First-principles data

Within r²SCAN, the (001) Co5Al4Si surface (P4/mmm, #123) (Co termination above Si) is found to have an electron work function of 4.38 eV.
Within HSE, a (100) film of BaGa3Al (about 11 Å thick, with In for the outermost Al) is found to have an electron work function of 3.58 eV.
Within r²SCAN, the (110) surface of Tb2Cu2In (P4/mbm) (ending in half a plane of Tb over 2 In) is found to have an electron work function of 3.85 eV.
Within r²SCAN, the (0001) La2RhAl3 surface (P6_3/mmc, #194) (La termination above 3 Al) is found to have an electron work function of 1.75 eV.
The (110) surface of MgNb2Ir3 (P4/mmm) (8.3 Å film) was studied in GGA-PBEsol, where its electron work function equals 4.54 eV.
Within r²SCAN, the (3-2-12) Zr6Ru6OsAl surface (R-3, #148) is found to have an electron work function of 4.24 eV.
Within GGA-PBEsol, the (105) molybdenum monoboride surface (I4_1/amd, #141) is found to have an electron work function of 5.04 eV.
the (110) NbNi2Al surface (P4/mmm, #123) (film thickness 5.9 Å) was studied in HSE, where its electron work function equals 4.33 eV.
Within r²SCAN, the (001) Ga2VO4 surface (Imma, #74) (Ga termination above Ga2O4) is found to have an electron work function of 3.59 eV.
the (111) Mn3AlC surface (Pm-3m, #221) (Mn3Al termination above C) was studied in r²SCAN, where its electron work function equals 4.38 eV.
the (101) YSc2InO surface (P4/mmm, #123) (half a plane of ScInO termination above YSc) was studied in r²SCAN, where its electron work function equals 3.56 eV.
the (100) CaMg2Pt surface (Pnma, #62) (2 Mg termination above Pt) was studied in r²SCAN, where its electron work function equals 3.61 eV.
The (10-10) surface of YSc2Mg6 (P6/mmm) (ending in ScMg2 over YMg2) was studied in r²SCAN, where its electron work function equals 3.84 eV.
the (30-31) hexagonal Mn3Ge surface (P6_3/mmc, #194) was studied in r²SCAN, where its electron work function equals 4.26 eV.
Within r²SCAN, the (01-12) ordered ScSe0.5S0.5 surface (R3m, #160) (Sc termination above S, Sc and Se) is found to have an electron work function of 3.14 eV.
Within r²SCAN, the (11-20) Hf4ZnAlN2 surface (P-6m2, #187) (film thickness 4.8 Å) is found to have an electron work function of 3.60 eV.